DFT results

* neptunium niobium oxide NpNb2O8 (C2/m): DFT-HSE06 calculated least direct gap 3.66 eV
* dicalcium ferrite (Ima2): DFT-HSE06 calculated least direct gap 3.33 eV
* yttrium silver oxide YAgO2 (I41/amd): DFT-HSE06 calculated least direct gap 3.17 eV
* gamma-calcium orthogermanate: DFT-HSE06 calculated least direct gap 5.54 eV, calculated band gap with spin-orbit coupling 5.44 eV
* B2 thallium chloride: r²SCAN0 calculated least direct gap 3.80 eV [experiment: smallest direct gap = 3.41 eV (CsCl structure, 4.2 K, X6+ to X6-)]
* schafarzikite (FeSb2O4): DFT-HSE06 calculated least direct gap 1.95 eV, calculated band gap with spin-orbit coupling 1.94 eV
* BaHfS3 (Pnma): DFT-HSE06 calculated least direct gap 2.06 eV, calculated band gap with spin-orbit coupling 1.96 eV, calculated least direct gap with spin-orbit coupling 1.96 eV
* Ba3Ge4P6 (P21/m): DFT-HSE06 calculated least direct gap 1.12 eV, calculated band gap with spin-orbit coupling 1.12 eV
* AgCrTeO6 (Cc): DFT-HSE06 calculated least direct gap 1.87 eV, calculated band gap with spin-orbit coupling 1.83 eV
* Sr5Mg2Sb5F (Cmcm): DFT-HSE06 calculated least direct gap 0.15 eV, calculated band gap with spin-orbit coupling 0.06 eV, calculated least direct gap with spin-orbit coupling 0.06 eV
* K2MgBr3F (Immm): DFT-HSE06 calculated least direct gap 5.34 eV, calculated band gap with spin-orbit coupling 5.30 eV
* LiCuO (I4/mmm): DFT-HSE06 calculated least direct gap 2.99 eV, calculated band gap with spin-orbit coupling 2.28 eV
* barium magnesium antimonide Ba2MgSb2 (Ibam): r²SCAN+rVV10 calculated least direct gap 0.91 eV, calculated band gap with spin-orbit coupling 0.84 eV
* In4Sb2S9 (P-3c1): DFT-HSE06 calculated least direct gap 1.54 eV, calculated band gap with spin-orbit coupling 1.42 eV, calculated least direct gap with spin-orbit coupling 1.52 eV
* potassium silver indium fluoride KAgInF6 (C2): DFT-r2SCAN calculated least direct gap 1.07 eV
* C8H6CaO5 (P21/c): r²SCAN+rVV10 calculated least direct gap 3.98 eV